DFT results

| formula | symmetry | method | remark | result |
|---|---|---|---|---|
| FeHO2 | P-1, triclinic | PBEsol | - | volume of the unit cell 69.24 Å³; number of atoms in the cell 8 |
| SrNi(CO3)2 | R-3 | r2SCAN+U | - | unit-cell volume (hexagonal axes) 341.4 Å³; number of formula units Z 3 |
| Be8Ge15N32PbZn8 | P-4, tetragonal | B3LYP | - | volume of the unit cell (64 atoms) 682.2 Å³ |
| Cl8NbTa | C2, monoclinic | LDA | - | volume of the unit cell 447.9 Å³; number of formula units Z 2; volume per atom 22.39 Å³ |
| C2Cl4N3P | Cmcm, orthorhombic | rVV10 | - | unit cell volume (40 atoms) 760.7 Å³; volume per atom 19.02 Å³ |
| Ti5Zr | Cmmm, orthorhombic | SevenNet-0 (machine-learned potential) | doubtful: it relaxed to a cell whose proportions differ from the given one's by over 8% | volume of the unit cell (Z = 2) 219.1 Å³; volume per atom 18.26 Å³ |
| Al3N2P | I-4m2 | r2SCAN | - | conventional cell volume 158.1 Å³; number of atoms in the cell 12 |
| Ag2BaMnO6 | C2/m, monoclinic | r2SCAN | - | cell volume V (Z = 2) 302.8 Å³; volume per atom 15.14 Å³ |
| Li2BaSi | Pmmn | r2SCAN | - | cell volume (Z = 2) 198.1 Å³ |
| Ni2GeSi | Pmc21 | SevenNet-0 (machine-learned potential) | - | volume of the conventional unit cell 103.4 Å³; number of formula units Z 2 |
| PbS2 | I4/mcm, tetragonal | BEEF-vdW | - | unit cell volume (Z = 4) 297.2 Å³ |
| NiAs-type TeZr | P63/mmc, hexagonal | r2SCAN | - | unit cell volume (Z = 2) 96.44 Å³; volume per atom 24.11 Å³ |
| GeMg2O6Si | R3, rhombohedral | PBEsol | - | unit cell volume (hexagonal axes, 30 atoms) 281.0 Å³ |
| BaCaAs2 | P-6m2 | PBEsol | - | conventional cell volume 121.9 Å³; number of formula units Z 1 |
| Zr5MoN6 | P-6m2 | r2SCAN | - | cell volume 140.2 Å³; number of formula units Z 1 |
| Ag4BiSb | F-43m, cubic | r2SCAN | - | volume of the conventional unit cell (Z = 4) 509.5 Å³ |